Calculated properties

r2SCAN+rVV10 gives the Pd-Pt-Bi compound Pd2PtBi6 in No. 162 a reflectivity at 450 nm of 70 %, a reflectivity at 550 nm of 69 %, a reflectivity at 633 nm of 70 % and a reflectivity at 650 nm of 71 %. PBEsol+U gives Li2BaHfO4 in I-42m a bulk modulus B of 75 GPa. DFT-r2SCAN gives the Zr-Ni-Cu-Al compound Zr3Ni2CuAl3 in No. 189 a Vzz(Zr) of 4.95 ×10²¹ V/m², a ηQ(Zr) of 0.84, an absolute value of the nuclear quadrupole coupling constant of zirconium of 21.1 MHz, a highest Zr NQR frequency of 5.73 MHz, a Vzz(Ni) of 2.91 ×10²¹ V/m² and a ηQ(Ni) of 0.00. DFT-r2SCAN predicts that HfO2 with an Os3Lu overlayer (remark: a learned potential made the glass) has a workfunction of the detached gate metal of 3.184 eV and an ideal work of separation with unrelaxed surfaces of 3.398 J/m². DFT (LDA) predicts that cubic perovskite O3PbTi has a lowest optical-branch frequency at the BZ center (negative for an imaginary mode) of -128.7 cm-1. r2SCAN+rVV10 with HSE06 band edges predicts that TaO2(101) (P42/mnm) on a SnSe(100) (Pnma) substrate, fit 2 (remark: this method failed a lab check: a barrier's change between two metals on one substrate) has a Schottky barrier Φn of -0.287 eV and a Schottky barrier Φp of 1.27 eV. DFT-r2SCAN gives the La-Y-Ni-Cu compound LaYNiCu in No. 38 a real part of the dielectric function at 633 nm of -3.4 and an imaginary permittivity ε″ at 633 nm of 18. r2SCAN+rVV10 predicts that rubidium barium niobium sulfide (RbBaNbS4) in No. 11 has a 4p orbital population per Rb atom (occupied states) of 6.0, a barycentre of the filled part of the Rb 4p band referenced to the valence band edge Ev of -9.68 eV, a 5p orbital population per Ba atom (occupied states) of 6.0, a barycentre of the filled part of the Ba 5p band referenced to the valence band edge Ev of -11.75 eV, a 4d orbital population per Nb atom (occupied states) of 3.9 and a 3p orbital population per S atom (occupied states) of 4.8. DFT-r2SCAN gives scandium magnesium nitride (Sc3MgN) in No. 6 a formation energy from the elements of -0.84 eV/atom. r2SCAN+U predicts that MgCr2O4 in Cmcm (at 600 K) has a 100 × F_cubic/F_harmonic at classical thermal displacements of 19, a percentage share of four-phonon interactions in the scattering of heat-conducting phonons of 20 and a percentage of lattice thermal conductivity from wave-like tunnelling of 14. DFT-r2SCAN gives LaCoRhGe2 in I-4m2 a magnetic moment of 0.00 μ_B/atom. DFT-r2SCAN predicts that Ti2PtAl in Immm has a real part of the dielectric function at 633 nm of 2.4 and an imaginary permittivity ε″ at 633 nm of 18. r2SCAN with HSE06 band edges predicts that F on S's site in Cu3NbSe2S2 in Cmm2 (in the growth that favours it most) has an energy of formation for net charge +1 with the electron chemical potential at the VBM of 0.89 eV, an energy of formation for net charge 0 with the electron chemical potential at the VBM of 2.38 eV and an energy of formation for net charge -1 with the electron chemical potential at the VBM of 4.60 eV. DFT-r2SCAN predicts that Pb2(CN2)Cl2 in C2/m has a distance between the nearest carbon and nitrogen atoms of 1.23 Å, a distance between the nearest lead and nitrogen atoms of 2.53 Å and a distance between the nearest lead and chlorine atoms of 2.95 Å. PBEsol + spin-orbit coupling predicts that zirconium platinum antimonide (Zr6PtSb2) in No. 189 has a resistivity temperature coefficient α at 300 K of 0.36 % per K, an electrical resistivity at 77 K of 7.6 μΩ·cm, a 8 nm wire resistivity at 300 K along the best of three axes of 25 μΩ·cm, an electronic mean free path λ at T = 300 K weighted by contribution to the current of 4.3 nm, a transport relaxation time τtr (Drude model, 300 K) of 11 fs and an electron thermal conductivity ke at 300 K (WF law) of 16 W/m·K. DFT-r2SCAN gives CuGaCl4 in Pna21 a theoretical nonpolar reference bandgap of 1.26 eV.